Calculated properties

At the r2SCAN meta-GGA level, monoclinic CdCsPO₄ (P2₁, no. 4) (remark: signs depend on the cell's orientation) shows a d22 coefficient for second-harmonic generation of -1.10 pm/V, a d16 coefficient for second-harmonic generation of 0.68 pm/V, a d14 coefficient for second-harmonic generation of -0.62 pm/V and a d23 coefficient for second-harmonic generation of 0.10 pm/V.
According to r²SCAN+rVV10, rhombohedral UBi₃Na₃S₈ (R3̄m, no. 166) has a principal EFG component Vzz at the Na site of 0.116 ×10²¹ V/m², an asymmetry parameter η of the Na EFG tensor of 0.60, a Na quadrupolar coupling constant CQ (absolute value) of 0.291 MHz, a highest ν_NQR(Na) of 0.154 MHz, a principal EFG component Vzz at the Bi site of -5.96 ×10²¹ V/m² and an asymmetry parameter η of the Bi EFG tensor of 0.62.
At the r2SCAN meta-GGA level, monoclinic WPtCuO₆ (Pc, no. 7) shows a modulus of rigidity of 71.0 GPa, a Young's modulus (Y) of 191 GPa, a lateral contraction ratio ν of 0.35, a density of 9.13 g/cm^3, a bulk modulus of 205 GPa and an AU of 1.6.
At the r2SCAN meta-GGA level, orthorhombic W₂VB₄ (Immm, no. 71) shows an abs. cross section per particle volume (small sphere in water, 400–700 nm) of 17 μm²/μm³ and an abs. cross section per particle volume (small sphere in water, 700–1350 nm) of 3.4 μm²/μm³.
At the DFT-LDA level, cubic Si (Ia3̄, no. 206) (-1.2% uniaxial strain along [111]) shows an E_strained − E_unstrained of 1.226 meV per atom and a tension-positive uniaxial stress of -1.829 GPa.
According to r²SCAN shifted to the HSE06 gap, SrHfGe2O7 (C2) has a refractive index (589 nm, 18° from c) of 1.79, a refractive index at 589 nm for light polarized along b of 1.81 and a principal refractive index at 589 nm (28° from a) of 1.83.
According to r2SCAN meta-GGA, orthorhombic NiFeZr (Imma, no. 74) has a largest sphere-integrated spin magnetic moment of 2.57 μB and an energy of the lowest competing magnetic order relative to the lowest altermagnetic order of -310 meV per magnetic atom.
According to r²SCAN with HSE06 band edges, O vacancy in Li2Mg2(SO4)3 (Pbcn) (site 8d at 0.18 0.17 0.74, in the growth that favours it most) (remark: further charges may be stable) has a formation energy with the Fermi level at midgap of 1.18 eV.